* CsH in Pm-3m, gap: HSE06: the Bethe-Salpeter equation (on r2SCAN's bands, from HSE06's gap) first optically allowed excitonic transition energy (using the HSE06 bandgap) 3.28 eV
* orthorhombic K3SbS4, gap: HSE06: the Bethe-Salpeter equation (on r2SCAN's bands, from HSE06's gap) first optically allowed excitonic transition energy (using the HSE06 bandgap) 2.73 eV